Simulation summary

Task: estimate the AM05 result for orthorhombic Ga2InAs3 (space group Imm2).
Answer: cell volume (12 atoms) 294.5 Å³ and volume per atom 24.54 Å³